CdPb<sub>4</sub>S<sub>5</sub> (I4/m, #87) by r²SCAN+rVV10 → conventional cell volume 500.6 Å³, number of formula units Z 2, volume per atom 25.03 Å³
Ba3GeO (Pm-3m) by AM05 → unit-cell volume 151.1 Å³, number of atoms in the cell 5, volume per atom 30.22 Å³
α-anhydrous cadmium sulfate (Pmn2<sub>1</sub>, #31) by AM05 → unit cell volume (12 atoms) 149.0 Å³, volume per atom 12.42 Å³
CrGe<sub>2</sub>Se<sub>3</sub> (Immm, #71) by SevenNet-l3i5 (machine-learned potential) → volume of the conventional unit cell 255.0 Å³, number of formula units Z 2, volume per atom 21.25 Å³